compound & space group & method & remark & total spin moment [μB/formula unit] \\
\hline
Al$_{7}$CoTa$_{4}$ & Imm2 & PBE & another spin order may be lower & 0.65 \\
CuCaF$_{6}$ & R$\bar{3}$ & HSE06 & another spin order may be lower & 1.00 \\
Fe$_{2}$MgRb$_{3}$F$_{9}$ & P6$_{3}$/mmc & r2SCAN & another spin order may be lower & 8.00 \\
Sc2Sn3I8Br4 & C2/m & r2SCAN+rVV10 & - & 0.00 \\
Sr3B2S6 & C2/c & HSE06 & - & 0.00 \\
CaIr2 & P63/mmc & r2SCAN & - & 0.00 \\
NiNbTi$_{4}$ & P4/mmm & r2SCAN & - & 0.00 \\
NaBaFe2O6 & P4/mmm & r2SCAN & - & 7.78 \\
Sn$_{4}$Ir$_{7}$B$_{3}$ & P6$_{3}$/m & r2SCAN & - & 0.00 \\
gadolinium ditelluride & P4/nmm & HSE06 & other calculations of this phase find no net moment & 7.01 \\
Ga3As2P & Cmc21 & HSE06+D3 & - & 0.00 \\
CoSr$_{2}$TeSe$_{5}$ & P1 & r2SCAN & the magnetic order is undecided & 0.82 \\
CoLi$_{2}$O$_{2}$F & P$\bar{3}$m1 & r2SCAN & - & 0.01 \\
CdNa$_{2}$S$_{2}$ & P2$_{1}$/c & r2SCAN & - & 0.00 \\
VTa$_{2}$B$_{2}$ & P4/mbm & r2SCAN & - & 0.00 \\
copper gallium oxide & P3m1 & r2SCAN & - & 0.24 \\